Compound; Space group; Theory; Remark; Excess enthalpy over a mechanical mixture of Cm Na2PbGeSe4 and Cm Na2PbGeTe4 [meV per atom]
monoclinic PbNa2GeTeSe3; #8; HSE06 hybrid DFT; doubtful: it includes the strain energy of another functional's geometry; -1.950